Calculated properties

crystal	space group	system	method	remark	result
K2Cu3InF12	C2/m	-	DFT-r2SCAN	-	electrons per atom (filled shells, K 3p) 6.0; band centre from the Fermi level (filled shells, K 3p) -12.21 eV; electrons per atom (filled shells, Cu 3d) 8.9; band centre from the Fermi level (filled shells, Cu 3d) -3.35 eV; electrons per atom (filled shells, In 5s) 0.4; band centre from the Fermi level (filled shells, In 5s) -6.54 eV
Mg8IrGe2	C2/m	-	DFT-r2SCAN	-	field gradient Vzz (Ge) -1.31 ×10²¹ V/m²; quadrupole coupling size (Ge) 6.22 MHz; highest NQR line (Ge) 1.03 MHz
monoclinic C4H5N5O2	P21/c	-	DFT-HSE06	-	theoretical least direct gap 5.25 eV; theoretical band gap with spin-orbit coupling 5.21 eV
hexagonal intermetallic TiOs3	P63/mmc	no spin	DFT-r2SCAN	-	density 17.89 g/cm³; cohesive energy 7.41 eV/atom; states at Fermi level 0.855 per eV per atom
Ba6AsP3	R3	at 600 K	r2SCAN+rVV10	-	lattice thermal conductivity (a) 0.62 W/(m K); lattice thermal conductivity (b) 0.62 W/(m K); lattice thermal conductivity (c) 0.67 W/(m K)
glassy Se0.62As0.2In0.18	-	-	r2SCAN+rVV10	a learned potential made the glass; this method failed its lab check; its conductivities tend to be low	Allen-Feldman thermal conductivity at 300 K 0.174 W/(m K); thermal diffusivity at 300 K 0.125 mm²/s
orthorhombic intermetallic Y2AgGa	Amm2	-	DFT-PBEsol	-	lowest optical phonon at the zone centre (negative if imaginary) 94.95 cm⁻¹
Cu0.25Ag0.75InTe2	I-42d	chemically disordered alloy	DFT-HSE06	-	theoretical band gap 0.99 eV
beta1-Cu3Al	Fm-3m	-1.5% uniaxial strain along [111]	DFT-HSE06	-	theoretical band gap 0.00 eV
orthorhombic ZnHg2SSe2	Cmc21	-	DFT-HSE06	-	theoretical band gap 0.82 eV
tetragonal potassium bismuth niobium oxide KBiNb2O6	P4mm	-	DFT-HSE06	-	lowest optical phonon at the zone centre (negative if imaginary) 43.66 cm⁻¹
monoclinic thallium silver vanadium oxide TlAgV2O6	C2/c	-	DFT-HSE06	-	electronic permittivity 4.18; refractive index 2.04; birefringence 0.102; reflectance below the gap 0.118; electronic polarisability 19.1 Å³ per formula unit
LaNiZnAl	R3m	-	DFT-r2SCAN	-	quadrupole coupling size (Ni) 30.9 MHz; highest NQR line (Ni) 15.4 MHz; field gradient Vzz (Zn) 5.89 ×10²¹ V/m²; field gradient's asymmetry (Zn) 0.00; quadrupole coupling size (Zn) 17.4 MHz; highest NQR line (Zn) 5.21 MHz
ScNiPdSn	F-43m	-	DFT-r2SCAN	-	energy of formation -0.68 eV per atom
trigonal lithium nickel copper nitride Li6Ni2CuN3	P-31m	-	DFT-r2SCAN	-	density 3.45 g/cm³; energy above competing phases 18 meV/atom; cohesive energy 3.46 eV/atom; states at Fermi level 0.27 per eV per atom
hexagonal indium antimonide InSb2	P6/mmm	-	DFT-r2SCAN	-	theoretical band gap 0.00 eV
hexagonal intermetallic SmCuSn	P63mc	conduction electrons	r2SCAN with spin–orbit coupling	The undoped crystal's own electrons and holes change the coefficient by 10 μV/K or more up to 10²¹ per cm³ at 300 K, up to 10²¹ at 600 K and up to 10²¹ at 900 K, and the second set's often at heavier doping and lower temperature too. Those values hang on the overlap, and on giving electrons and holes the same relaxation time. r2SCAN can close a real gap. In the DFT code and without spin-orbit coupling, HSE06 gives these bands no gap	highest power factor over relaxation time (300 K) 3.4 ×10¹⁰ W/(m K² s); highest power factor over relaxation time (600 K) 11 ×10¹⁰ W/(m K² s); highest power factor over relaxation time (900 K) 18 ×10¹⁰ W/(m K² s)
monoclinic Cu6Si2O7	P2/c	-	optB88-vdW	-	theoretical smallest direct gap 0.599 eV
orthorhombic LaHfNO2	Pmma	-	LAK	-	mean electron mass 0.57 electron masses
monoclinic intermetallic Yb5Pt2	C2/c	-	DFT-r2SCAN	-	energy of formation -0.89 eV per atom
Rb2U2O7	P21/c	-	DFT-r2SCAN	-	mean Bader charge (Rb) 0.88 e; mean Bader charge (U) 3.01 e; mean Bader charge (O) -1.11 e
Ca5MgSe6	C2/m	-	r2SCAN+rVV10	-	electron mass (at 2° from [10−1]) 0.40 m_e; electron mass (across that direction) 0.42 m_e
orthorhombic BaSe3 (barium triselenide)	P21212	-	r2SCAN+rVV10	-	elastic constant (C44) 18.6 GPa; elastic constant (C55) 14.5 GPa; elastic constant (C66) 18.1 GPa
C30H30N8O6	P-1	-	DFT-HSE06	-	theoretical least direct gap 3.56 eV; theoretical band gap with spin-orbit coupling 3.53 eV